{"formula": "PoTeSe4", "sg": "P2/m", "case": "+1.8% shear strain between [100] and [010]", "xc": "LDA", "remark": "without LO-TO splitting", "highest zone-center phonon frequency [cm⁻¹]": 210}
{"formula": "GaPtSb", "sg": "F-43m", "xc": "r2SCAN", "formation energy [eV per atom]": -0.4}
{"formula": "InCuPd2", "sg": "P3m1", "case": "(11-20)-oriented surface, 8.7 Å film", "xc": "r2SCAN", "work function [eV]": 4.3}
{"formula": "Ni2SrK3F9", "sg": "P-3m1", "xc": "HSE06", "sizes of the largest moments within atomic spheres (Ni) [μB]": 1.75}
{"formula": "Y2CaK7B15O30", "sg": "R32", "xc": "r2SCAN shifted to the HSE06 gap", "refractive index at long wavelengths": 1.53, "electronic permittivity": 2.35, "refractive index at 589 nm": 1.54, "birefringence at long wavelengths": 0.004, "birefringence at 589 nm": 0.004, "Abbe number": 70}
{"formula": "HfVIr6", "sg": "Fm-3m", "xc": "r2SCAN", "density of states within about 0.2 eV of the Fermi level [states/eV per atom]": 0.496}
{"formula": "zinc pyrosulfate", "sg": "P-1", "xc": "r2SCAN", "energy above hull [meV/atom]": 0.0, "cohesive energy [eV/atom]": 4.17, "density [g/cm³]": 3.03}
{"formula": "Al2Mn3VC2", "sg": "P6_3/mmc", "xc": "r2SCAN", "lowest optical vibration at Γ [cm⁻¹]": 96, "highest vibration at Γ, without the longitudinal shift [cm⁻¹]": 746}
{"formula": "UTl2F6", "sg": "Immm", "xc": "r2SCAN+U", "other spins edge below the valence band top [eV]": 2.06, "other spins edge above the conduction band bottom [eV]": 0.91}
{"formula": "alpha-AlF3", "sg": "R-3c", "case": "at 300 K", "xc": "r2SCAN", "median free path (heat carriers) [nm]": 13, "median speed (heat carriers) [km/s]": 3.5, "median lifetime (heat carriers) [ps]": 4.2}
{"formula": "Ga5PtSc", "sg": "P4/mmm", "xc": "r2SCAN", "interband ε2 (0.5 eV)": 43, "interband ε2 (0.75 eV)": 31, "interband ε2 (1 eV)": 28, "interband ε2 (1.25 eV)": 24, "interband ε2 (1.5 eV)": 22, "interband ε2 (2 eV)": 26}
{"formula": "InAu2Sr8", "sg": "C2/m", "xc": "r2SCAN", "plasma frequency [eV]": 1.92, "rms Fermi velocity [×10⁵ m/s]": 2.81, "resistivity times mean free path [×10⁻¹⁶ Ω m²]": 41.0, "lowest plasma frequency [eV]": 1.72, "highest plasma frequency [eV]": 2.12, "resistivity times mean free path along best axis [×10⁻¹⁶ Ω m²]": 36.8}
{"formula": "LiGaCr4S8", "sg": "F-43m", "xc": "r2SCAN", "electron density of states mass [m_e]": 0.49, "effective density of conduction states at 300 K [per cm³]": 8.6e+18, "distance to the next conduction band of its spin [eV]": 0.44, "hole mass [m_e]": 5.7, "hole density of states mass [m_e]": 11, "effective density of valence states at 300 K [per cm³]": 9.4e+20}
{"formula": "Mn3Cr", "sg": "P-4m2", "xc": "r2SCAN", "reflectance (450 nm) [%]": 49, "reflectance (550 nm) [%]": 49, "reflectance (633 nm) [%]": 48, "reflectance (650 nm) [%]": 49}
{"formula": "BaPdCuGa2", "sg": "P4/nmm", "xc": "r2SCAN", "field gradient Vzz (Ba) [×10²¹ V/m²]": -7.62, "field gradient's asymmetry (Ba)": 0.00, "quadrupole coupling size (Ba) [MHz]": 43.5, "highest NQR line (Ba) [MHz]": 21.7, "field gradient Vzz (Pd) [×10²¹ V/m²]": 4.82, "field gradient's asymmetry (Pd)": 0.00}
{"formula": "Pb2CaI6", "sg": "R-3m", "xc": "r2SCAN+rVV10", "bulk over shear modulus": 1.98, "longitudinal sound speed [km/s]": 2.10, "transverse sound speed [km/s]": 1.15, "mean sound speed [km/s]": 1.29, "Debye temperature [K]": 110, "minimum lattice thermal conductivity [W/(m K)]": 0.20}
{"formula": "CaMg2TcN4", "sg": "Pmn21", "xc": "r2SCAN shifted to the HSE06 gap", "calculated onset above band gap [eV]": 0.01, "onset of direct absorption at 10 per μm [eV]": 1.43, "direct absorption at 589 nm [per μm]": 2.8, "efficiency of an ideal solar cell 0.5 μm thick by direct absorption [%]": 30.5}
{"formula": "VAl2Br8", "sg": "C2/m", "xc": "r2SCAN+U+rVV10", "calculated least direct gap [eV]": 3.20}
{"formula": "AuNCO", "sg": "Cmcm", "xc": "vdW-DF3-opt2", "volume [Å³ per atom]": 16}
{"formula": "GaCr8Ge3C4", "sg": "Pmm2", "xc": "r2SCAN", "bulk modulus [GPa]": 150}
{"formula": "Ga2CuRh4Co", "sg": "P4/mmm", "xc": "r2SCAN", "absorption of a small sphere in water (400 to 700 nm) [μm²/μm³]": 14, "absorption of a small sphere in water (700 to 1350 nm) [μm²/μm³]": 4.6}
{"formula": "triclinic potassium gadolinium double molybdate", "xc": "r2SCAN", "electrons per atom (filled shells, Mo 4d)": 3.4, "band centre from the valence band top (filled shells, Mo 4d) [eV]": -3.70, "electrons per atom (filled shells, O 2p)": 4.8, "band centre from the valence band top (filled shells, O 2p) [eV]": -2.00}
{"formula": "Cu2Cd0.5Zn0.5GeSe4", "sg": "I-42m", "case": "random solid solution", "xc": "r2SCAN", "volume [Å³ per atom]": 22}
{"formula": "ZrRu(110)/MnO(100) interface", "xc": "r2SCAN+rVV10", "shortest distance across [Å]": 2.17, "interface dipole [eV]": 1.53}
{"formula": "MnCe2Rb2Se6", "sg": "C2/m", "xc": "r2SCAN+rVV10", "effective density of valence states at 300 K [per cm³]": 9.2e+20, "distance to the next valence band of its spin [eV]": 0.05, "distance to the valence top of the other spin [eV]": 0.64}
{"formula": "Ag2BaGeTe4", "sg": "I222", "xc": "HSEsol", "density [g/cm³]": 6.17, "energy above competing phases [meV/atom]": 19}
{"formula": "TiPd2O6", "sg": "P-31m", "case": "on the lattice of ZrPd2O6", "xc": "HSE06", "calculated band gap [eV]": 2.1}
{"formula": "ZnSnAs2(100) on cubic CdSe(100), lattice match 3", "xc": "r2SCAN+rVV10 with dielectric-dependent hybrid r2SCAN band edges", "remark": "not checked against measurements", "valence offset (film less substrate) [eV]": 0.83, "conduction offset (film less substrate) [eV]": -0.30}
{"formula": "CdGa4As4S", "sg": "R3m", "case": "Ga vacancy, site 3a at 0 0 0.6, in the growth that favours it most", "xc": "r2SCAN with HSE06 band edges", "remark": "further charges may be stable", "formation energy with Fermi level in mid gap [eV]": 1.93}
{"formula": "CaMnSiCO6", "sg": "R3", "xc": "r2SCAN", "remark": "doubtful", "hole mass (harmonic mean over directions) [m_e]": 5.776}
{"formula": "Mg4Au", "sg": "I4/mmm", "xc": "r2SCAN", "formation energy [eV per atom]": -0.3}
{"formula": "Ba2SrBi2", "sg": "Cmc21", "xc": "HSE06 + SOC", "undoped Seebeck coefficient (a, 600 K) [μV/K]": -423, "undoped Seebeck coefficient (a, 900 K) [μV/K]": -339, "undoped Seebeck coefficient (b, 600 K) [μV/K]": -654, "undoped Seebeck coefficient (b, 900 K) [μV/K]": -480, "undoped Seebeck coefficient (c, 900 K) [μV/K]": -164}